At the r²SCAN level, SrPdPt2O6 [Cmmm] shows a Debye temperature derived from elastic moduli of 374.6 K.
At the r²SCAN level, MoFeIrGe [F-43m] (remark: not the ground state) shows a Debye temperature derived from elastic moduli of 358.9 K.
At the GGA-PBEsol level, chalcopyrite MgSnSb2 shows a Debye temperature derived from elastic moduli of 188.6 K.
According to GGA-PBEsol, NbGaF6 [P312] (remark: doubtful) has a Debye temperature derived from elastic moduli of 116.6 K.